Simulation summary

When Sn$_2$Au$_2$Ba (space group #139) (+1.5% [110]/[001] shear strain) is calculated with r2SCAN, the mean distance to the nearest neighbour is 2.974 Å, the shortest distance from Sn to its first shell of neighbours is 2.817 Å and the longest distance from Sn to its first shell of neighbours is 2.831 Å. When Hf$_2$ScN$_2$ (space group #71) is calculated with PBEsol, the volume is 13.8 Å³ per atom. When cementite-type Cr$_3$C (010) grown on bcc Mo (110) is calculated with r2SCAN+rVV10, the work of separation is 6.13 J/m², the shortest distance across is 2.42 Å and the contact potential is -0.393 eV. We ran r2SCAN on Au$_6$PdHf$_2$ (space group #12) and found that its permittivity at 633 nm (ε1) is 1.4 and its permittivity at 633 nm (ε2) is 19. Experimentally, Be3Mn4Si3O12S (P-43n) has a bulk modulus of 111 GPa (helvite, single crystal, single-crystal compression). We ran SCAN on Be3Mn4Si3O12S (space group P-43n) and found that its bulk modulus is 124 GPa. When Ta$_3$HfO$_6$ (space group #148) (temperature: 300) is calculated with r2SCAN, the lattice thermal conductivity in its best direction at 300 K by the Boltzmann equation in r2SCAN is 14.34 W/(m K), the mean lattice thermal conductivity with one isotope of each element at 300 K by the Boltzmann equation in r2SCAN is 12.91 W/(m K), the share of the heat-carrying phonons' scattering that is by four-phonon collisions at 300 K by the Boltzmann equation in r2SCAN is 2.4 %, the free path beyond which half of the heat is carried at 300 K by the Boltzmann equation in r2SCAN is 151.2 nm, the lattice thermal conductivity along a at 300 K by the Boltzmann equation in r2SCAN is 12.17 W/(m K) and the lattice thermal conductivity along b at 300 K by the Boltzmann equation in r2SCAN is 12.17 W/(m K). When Fe$_2$MnB$_4$ (space group #71) is calculated with r2SCAN, the mean Bader basin volume (Mn) is 8.1 Å³, the mean Bader basin volume (Fe) is 9.0 Å³ and the mean Bader basin volume (B) is 7.3 Å³. When SnRh$_2$Sb (space group #11) is calculated with r2SCAN, the volume is 18.6 Å³ per atom. When C30H18N6 (space group P-1) is calculated with r2SCAN+rVV10, the mean Bader charge (C) is 0.20 e, the mean Bader charge (H) is 0.08 e and the mean Bader charge (N) is -1.26 e. We ran r2SCAN shifted to the HSE06 gap on AuK$_2$H$_5$ (space group #107) and found that its calculated onset above band gap is 0.09 eV, its onset of direct absorption at 10 per μm is 4.08 eV, its direct absorption at 589 nm is 0.00 per μm and its efficiency of an ideal solar cell 0.5 μm thick by direct absorption is 10.1 %. We ran r2SCAN on ZnFeGe$_4$ (space group #140) and found that its field gradient Vzz (Ge) is 4.99 ×10²¹ V/m², its field gradient's asymmetry (Ge) is 0.84, its quadrupole coupling size (Ge) is 23.7 MHz and its highest NQR line (Ge) is 3.71 MHz. When AlCrVC (space group #186) is calculated with r2SCAN, the field gradient Vzz (C) is 0.29 ×10²¹ V/m² and the field gradient's asymmetry (C) is 0.89.